DFT results

hcp In (P6<sub>3</sub>/mmc)
functional: vdW-DF-C09
unit cell volume (2 atoms): 53.39 Å³

VMoGe<sub>4</sub> (C2/m)
functional: optB88-vdW
conventional cell volume: 186.1 Å³
number of formula units Z: 2